DFT results

r2SCAN meta-GGA gives TaNb<sub>2</sub>W in P2/m a hull distance of 31 meV/atom, a cohesive energy per atom of 7.22 eV atom⁻¹, a DOS(E<sub>F</sub>) of 1.02 per eV per atom, an unrenormalized Sommerfeld coefficient γ<sub>0</sub> of 9.64 mJ/(mol K²), a crystal density of 13.16 g/cm^3 and an E<sub>form</sub> (SOC) of -0.019 eV atom⁻¹. r2SCAN meta-GGA predicts that La<sub>6</sub>CoIr<sub>2</sub>Au in R3 has a hull distance of 110 meV/atom, a cohesive energy per atom of 5.10 eV atom⁻¹, a DOS(E<sub>F</sub>) of 0.71 per eV per atom, an unrenormalized Sommerfeld coefficient γ<sub>0</sub> of 16.8 mJ/(mol K²), a crystal density of 8.04 g/cm^3 and an E<sub>form</sub> (SOC) of -0.491 eV atom⁻¹. r2SCAN meta-GGA gives Ba8In2Ga in C2/m a cohesive energy per atom of 2.52 eV atom⁻¹, a DOS(E<sub>F</sub>) of 0.53 per eV per atom, an unrenormalized Sommerfeld coefficient γ<sub>0</sub> of 13.9 mJ/(mol K²) and a crystal density of 4.60 g/cm^3. PBEsol+DMFT predicts that Ru<sub>7</sub>Al<sub>2</sub> in P-3m1 has an electronic heat capacity coefficient of 46.557 mJ/(mol K²). PET-OMat, harmonic, at constant volume, on a structure that the potential relaxed and DFT didn't gives Ba<sub>2</sub>CaMnSe<sub>4</sub> in P2<sub>1</sub>/m a harmonic phonon heat capacity at 298 K calculated with a machine-learned potential of 193.6 J/(mol K). PBEsol+DMFT gives PtNi<sub>2</sub>Si<sub>4</sub> in R-3m an electronic heat capacity coefficient of 4.494 mJ/(mol K²). DFT (PBEsol) gives BaN<sub>2</sub> (barium pernitride) in I4/mmm a lowest zone-center optical phonon frequency (negative if imaginary) of 222.9 cm-1, an average linear thermal expansion coefficient at 300 K of 16.54 ×10⁻⁶ K⁻¹, a linear thermal expansivity normal to the c-axis at 300 K of 20.11 ×10⁻⁶ K⁻¹, a CTE ∥ c at 300 K of 9.402 ×10⁻⁶ K⁻¹, a Grüneisen parameter at 300 K of 1.615 and a constant-pressure heat capacity (Cp) at 300 K of 63.60 J/(mol K). r2SCAN meta-GGA gives Hf<sub>5</sub>Ga<sub>2</sub>Bi in I4/mcm a hull distance of 39 meV/atom, a cohesive energy per atom of 5.36 eV atom⁻¹, a DOS(E<sub>F</sub>) of 0.82 per eV per atom, an unrenormalized Sommerfeld coefficient γ<sub>0</sub> of 15.44 mJ/(mol K²), a crystal density of 12.63 g/cm^3 and an E<sub>form</sub> (SOC) of -0.380 eV atom⁻¹. PBEsol+DMFT predicts that Ti<sub>4</sub>RuAlN<sub>2</sub> in P-6m2 has an electronic heat capacity coefficient of 13.752 mJ/(mol K²). r2SCAN+rVV10 gives non-crystalline Si<sub>22</sub>C<sub>46</sub>H<sub>32</sub> (density 2.333 g/cm³) (remark: a learned potential made the glass) a vibrational entropy (300 K) of 0.824 k_B per atom and a zero-point energy (ZPE) of 179 meV/atom. r2SCAN meta-GGA gives ordered W<sub>0.25</sub>Mo<sub>0.75</sub> in Fm-3m a 300 K volume of 15.79 Å³ per atom, a theoretical density at a temperature of 300 K of 12.40 g/cm^3, a bulk modulus without zero-point or thermal effects of 284 GPa, an incompressibility at 0 K of 281 GPa, an incompressibility at 300 K of 279 GPa and an isobaric heat capacity at 300 K of 23.7 J/(mol K). r2SCAN meta-GGA predicts that Zr3Ni2 in P4/mbm has a hull distance of 57 meV/atom, a cohesive energy per atom of 5.58 eV atom⁻¹, a DOS(E<sub>F</sub>) of 0.96 per eV per atom, an unrenormalized Sommerfeld coefficient γ<sub>0</sub> of 11.30 mJ/(mol K²) and a crystal density of 7.31 g/cm^3.